| crystal | theory | remark | result |
|---|---|---|---|
| cubic BaSnO₃(100) with a cubic BaZrO₃(100) overlayer | r2SCAN+rVV10 with HSE06 band edges | - | valence offset (film less substrate) 0.174 eV; conduction offset (film less substrate) 2.27 eV |
| Fm-3m MgO(100) on Pm-3m KHgF3(100) | r2SCAN+rVV10 with HSE06 band edges | - | valence offset (film less substrate) 0.96 eV; conduction offset (film less substrate) 5.48 eV |
| R-3m Ba2NF(10-14) on Pnma LaScO3(001) | r2SCAN+rVV10 with HSE06 band edges | - | valence offset (film less substrate) 2.52 eV; conduction offset (film less substrate) -1.48 eV |
| cubic CdS(110) with a cubic ZrCoBi(110) overlayer | r2SCAN+rVV10 with HSE06 band edges | - | valence offset (film less substrate) 1.87 eV; conduction offset (film less substrate) 1.05 eV |
| Fm-3m LiF(100) on I4/mmm CaO2(001) | r2SCAN+rVV10 with HSE06 band edges | - | valence offset (film less substrate) -3.05 eV; conduction offset (film less substrate) 3.69 eV |
| orthorhombic BaGeO₃(001) with a hexagonal Si₃N₄(11-20) overlayer | r2SCAN+rVV10 with HSE06 band edges | - | valence offset (film less substrate) 2.74 eV; conduction offset (film less substrate) 3.02 eV |
| rhombohedral RbHoSe₂(10-14) with a tetragonal InGaAs₂(100) [zincblende (110)] overlayer | r2SCAN+rVV10 with HSE06 band edges | 4f levels left out | valence offset (film less substrate) 0.768 eV; conduction offset (film less substrate) -1.24 eV |
| Pnma Bi2S3(100) on Fm-3m PoO2(110) | r2SCAN+rVV10 with HSE06 band edges | - | valence offset (film less substrate) 0.68 eV |
| tetragonal CaHI(001) with a cubic CsPbCl₃(100) overlayer | r2SCAN+rVV10 with HSE06 band edges | - | valence offset (film less substrate) 1.59 eV |
| hexagonal ZnS(0001)A [4H polytype] with a trigonal Ge₂Sb₂Te₅(0001) overlayer | r2SCAN+rVV10 with HSE06 band edges | - | valence offset (film less substrate) 2.07 eV; conduction offset (film less substrate) -1.04 eV |
| F-43m BeTe(110) on F-43m InP(110) | HSE06 hybrid DFT | - | valence offset (film less substrate) 0.14 eV |
| orthorhombic LaScO₃(001) with a tetragonal CuAlS₂(101) overlayer | r2SCAN+rVV10 with HSE06 band edges | - | valence offset (film less substrate) 2.62 eV; conduction offset (film less substrate) -0.08 eV |
| tetragonal BiOI(001) with a tetragonal InGaP₂(001) [zincblende (100)] overlayer | r2SCAN+rVV10 with HSE06 band edges | - | valence offset (film less substrate) 1.96 eV; conduction offset (film less substrate) 1.73 eV |
| tetragonal AlInP₂(112) [zincblende (110)] with a tetragonal CuAlSe₂(110) overlayer, coincidence cell 2 | r2SCAN+rVV10 with HSE06 band edges | - | valence offset (film less substrate) -0.0187 eV; conduction offset (film less substrate) 0.104 eV |
| Pmn21 Ag3PSe4(010) on I4/mmm Nd2O2Te(101) | r2SCAN+rVV10 with HSE06 band edges | 4f levels left out | valence offset (film less substrate) -0.64 eV; conduction offset (film less substrate) -1.48 eV |
| tetragonal AlInAs₂(100) [zincblende (110)] with a tetragonal InGaAs₂(100) [zincblende (110)] overlayer | HSE06 hybrid DFT | not checked against measurements | valence offset (film less substrate) 0.25 eV; conduction offset (film less substrate) -0.58 eV |
| rhombohedral NaLuS₂(0001) with an orthorhombic K₂Se₃(110) overlayer | r2SCAN+rVV10 with HSE06 band edges | - | valence offset (film less substrate) -0.244 eV; conduction offset (film less substrate) -2.01 eV |
| cubic Ge(110) with a SiO₂(100) [P4₁2₁2] overlayer | r2SCAN+rVV10 with HSE06 band edges | - | valence offset (film less substrate) -4.18 eV; conduction offset (film less substrate) 2.71 eV |
| F-43m BP(110) on Pnma LaScO3(100) | r2SCAN+rVV10 with HSE06 band edges | - | valence offset (film less substrate) 2.98 eV; conduction offset (film less substrate) -0.911 eV |
| rhombohedral MgPSe₃(0001) with a trigonal SrMg₂N₂(0001) overlayer | r2SCAN+rVV10 with HSE06 band edges | - | valence offset (film less substrate) 2.02 eV; conduction offset (film less substrate) 1.96 eV |
| cubic AlSb(110) with a tetragonal ZnSnSb₂(110) overlayer | r2SCAN+rVV10 with HSE06 band edges | not checked against measurements | valence offset (film less substrate) 0.54 eV; conduction offset (film less substrate) -0.65 eV |
| triclinic Nb₂Se₉(010) with a rhombohedral AgScO₂(0001) overlayer | r2SCAN+rVV10 with HSE06 band edges | - | valence offset (film less substrate) -0.515 eV; conduction offset (film less substrate) 1.52 eV |
| orthorhombic Bi₂SiO₅(110) with a cubic SrTiO₃(110) overlayer | r2SCAN+rVV10 with HSE06 band edges | - | valence offset (film less substrate) -0.177 eV; conduction offset (film less substrate) -0.579 eV |
| tetragonal CuGaSe₂(110) with a rhombohedral RbIO₃(11-20) overlayer | r2SCAN+rVV10 with HSE06 band edges | - | valence offset (film less substrate) -2.26 eV; conduction offset (film less substrate) -0.0344 eV |
| P63/mmc WSe2(0001) on Fd-3m ZnAl2O4(111) | r2SCAN+rVV10 with HSE06 band edges | - | valence offset (film less substrate) 0.323 eV; conduction offset (film less substrate) -4.30 eV |
| Fm-3m PbSe(111) on R-3c Fe2O3(0001) | r2SCAN+rVV10 with HSE06 band edges | - | valence offset (film less substrate) 2.55 eV |
| tetragonal PbTiO₃(100) with a cubic BN(100) overlayer | r2SCAN+rVV10 with HSE06 band edges | - | valence offset (film less substrate) 0.424 eV; conduction offset (film less substrate) 3.36 eV |
| orthorhombic BaI₂(001) with a cubic NaI(100) overlayer | r2SCAN+rVV10 with HSE06 band edges | - | valence offset (film less substrate) -0.285 eV; conduction offset (film less substrate) 0.287 eV |
| orthorhombic MgNb₂O₆(010) with a monoclinic ZnWO₄(010) overlayer | r2SCAN+rVV10 with HSE06 band edges | - | valence offset (film less substrate) -0.0981 eV; conduction offset (film less substrate) -0.933 eV |
| orthorhombic Ca₂SnO₄(010) with a cubic Li₂O(111) overlayer | r2SCAN+rVV10 with HSE06 band edges | - | valence offset (film less substrate) 1.03 eV; conduction offset (film less substrate) 3.22 eV |
| TiO₂(110) [P4₂/mnm] with a hexagonal AlN(10-10) overlayer | r2SCAN+rVV10 with HSE06 band edges | - | valence offset (film less substrate) 1.06 eV; conduction offset (film less substrate) 3.33 eV |
| tetragonal CaO₂(001) with a TiO₂(100) [P4₂/mnm] overlayer | r2SCAN+rVV10 with HSE06 band edges | - | valence offset (film less substrate) -0.62 eV; conduction offset (film less substrate) -2.36 eV |